First-principles data

## RbLi2BrCl2 [Immm]
HSE06 hybrid DFT results
unit cell volume: 298.1 Å³
number of atoms in the cell: 12

## ZrCoBi [F-43m]
DFT (PBEsol) results
conventional cell volume (Z = 4): 231.5 Å³